With r2SCAN+rVV10, we obtain for C12H14CuF3O2 [P-1, No. 2] an electron effective mass m* of 6.20 m_0.
Calculations on Cs2Ag2USe4 [C2/m] with r2SCAN+rVV10 yield an electron effective mass m* of 8.10 m_0.
With r2SCAN+U+rVV10, we obtain for PbMn5Cl12 [C2/m, No. 12] an electron effective mass m* of 2.10 m_0.
With DFT (r2SCAN), we obtain for NaCr2RhO8 [C2/m] an electron effective mass m* of 1.30 m_0.
With r2SCAN+rVV10, we obtain for Cs2Sr2BiP [P4mm, No. 99] an electron effective mass m* of 0.24 m_0.
With r2SCAN+rVV10, we obtain for C6H16Br4N2Pb [P21/c, No. 14] an electron effective mass m* of 0.51 m_0.
With hybrid DFT (HSE06), we obtain for ordered LiGaS0.5Te1.5 [C2, No. 5] (remark: doubtful) an electron effective mass m* of 0.28 m_0.
Calculations on Cs5AgBr4 [I4/mmm, No. 139] with DFT-PBEsol yield an electron effective mass m* of 0.41 m_0.